{"formula": "Hf9S", "sg": "P-6m2", "xc": "r2SCAN+rVV10", "density [g cm⁻³]": 12.77, "formation energy ΔE_cp relative to the most competing phases [meV/atom]": 27, "cohesive energy E_c [eV atom⁻¹]": 6.66, "DOS(E_F) [per eV per atom]": 0.54}